Compound, Space group, Theory, Result
CsSrNbS₄, "P2₁/m, #11", r²SCAN+rVV10, m_e* along b 0.77 m0; m_e* at 8° from [10−1] 2.3 m0; m_e* at 10° from [101] 3.8 m0
MnFe₂I₆Br₂, "P-3, #147", r²SCAN+U+rVV10, electron effective mass in the ab plane 8.7 m0
SrCoOSe, P63mc, DFT-r2SCAN, electron effective mass in the ab plane 4.3 m0; electron m* (∥ c) 10 m0
Rb₂CrCl₅, "P4/mmm, #123", r²SCAN+U+rVV10, electron m* (∥ c) 0.32 m0
Cs2CaHg2Se4, C2/m, r²SCAN+rVV10, m_e* along b 0.21 m0; effective mass of electrons at an angle of 5° to the normal of the (100) plane 0.28 m0; electron effective mass m_e* at 5° from c 0.37 m0
In4B6O15, R3, DFT-r2SCAN, electron effective mass in the ab plane 0.56 m0; electron m* (∥ c) 0.55 m0
Sn₂(SO₄)₃, "P-1, #2", DFT-r2SCAN, electron effective mass m_e* at 15° from c 1.6 m0; effective mass of electrons at an angle of 15° to the normal of the (100) plane 3.1 m0; effective electron mass along a direction 8° from [010] 6.3 m0
Dy₂GeAt₂, "R-3m, #166", r²SCAN+rVV10, electron effective mass in the ab plane 0.24 m0; electron m* (∥ c) 7.1 m0
NaSnBrF₂, "P2₁/m, #11", DFT-r2SCAN, m_e* along b 0.51 m0; m_e* at 5° from [10−1] 0.67 m0; m_e* at 6° from [101] 3.2 m0
Ba₃CaLa₂Cu₆O₁₃, "Cm, #8", DFT-r2SCAN, effective mass of electrons along the crystallographic a axis 0.86 m0; m_e* along b 0.97 m0; electron m* (∥ c) 4.6 m0
RbCr3S5, C2/m, DFT-r2SCAN, electron effective mass at 5° from the a axis 2.4 m0; m_e* along b 2.4 m0; electron effective mass at 5° from the normal to the ab plane 6.6 m0
Li₂ThSnS₄, "P2/m, #10", DFT-r2SCAN, m_e* at 3° from [101] 0.63 m0; m_e* along b 0.80 m0; m_e* at 2° from [10−1] 4.8 m0
C₁₂H₂₀AuF₆N₄Sb, "P-1, #2", r²SCAN+rVV10, m_e* at 18° from [10−1] 4.1 m0; electron effective mass at 23° from the normal to the ac plane 5.9 m0; m_e* at 14° from [111] 6.6 m0
C₁₄H₈F₆N₂, "P2₁/c, #14", r²SCAN+rVV10, effective mass of electrons along the crystallographic a axis 7.5 m0
Tl₃PrS₃, "P2₁/m, #11", r²SCAN+rVV10, m_e* along b 0.25 m0; electron effective mass at 15° from the normal to the ab plane 0.30 m0; electron effective mass at 15° from the a axis 0.60 m0
Cs₂CuCdBr₆, "I4/mmm, #139", r²SCAN+rVV10, electron effective mass in the ab plane 2.1 m0; electron m* (∥ c) 36 m0